DFT results

At the DFT (r2SCAN) level, orthorhombic Cr1 Fe1 Nb1 (space group #38) shows a magnetic moment of 0.43 μB/formula unit.
According to r2SCAN+rVV10, NaBaP (space group F-43m) has a magnetic moment of 0.00 μB/formula unit.
At the DFT-PBE level, tetragonal Al1 Cu1 Ni6 (space group #123) shows a magnetic moment of 2.17 μB/formula unit.
At the DFT (r2SCAN) level, KAg(CO3)F (space group Pmc21) shows a magnetic moment of 0.00 μB/formula unit.
At the r2SCAN+rVV10 level, triclinic F6 O11 Tc4 (space group #2) shows a magnetic moment of 0.00 μB/formula unit.
According to DFT-PBEsol, trigonal As2 Gd1 Li3 (space group #164) (remark: other calculations of this phase find no net moment) has a magnetic moment of 7.00 μB/formula unit.
According to r2SCAN+D4, C15 HfV2 (space group Fd-3m) (remark: in its own antiferromagnetic order) has a magnetic moment of 0.00 μB/formula unit.
At the hybrid DFT (HSE06) level, Cs2AgMoCl6 (space group Fm-3m) shows a magnetic moment of 0.00 μB/formula unit.
At the DFT-PBE level, tetragonal Cr1 Li1 O4 P1 (space group #82) (remark: another spin order may be lower) shows a magnetic moment of 4.00 μB/formula unit.
According to DFT (r2SCAN), tetragonal Co1 Nb2 (space group #140) has a magnetic moment of 0.00 μB/formula unit.
According to PBE0, hexagonal Ga1 O3 Sc1 (space group #185) has a magnetic moment of 0.00 μB/formula unit.
According to DFT (r2SCAN), orthorhombic Fe3 Ir1 Pt2 Rh2 (space group #69) (remark: another spin order may be lower) has a magnetic moment of 11.22 μB/formula unit.
At the WC level, orthorhombic Ca3 Co1 Mn2 Ru3 Sb6 (space group #22) (remark: doubtful; another spin order may be lower) shows a magnetic moment of 4.92 μB/formula unit.
According to DFT (r2SCAN), hexagonal Ga1 O5 Ra2 Sc1 (space group #187) has a magnetic moment of 0.00 μB/formula unit.
At the DFT-PBE level, trigonal Co2 Pd1 (space group #164) shows a magnetic moment of 3.71 μB/formula unit.
At the DFT (r2SCAN) level, rhombohedral Al1 Ni4 Ta2 (space group #166) shows a magnetic moment of 0.00 μB/formula unit.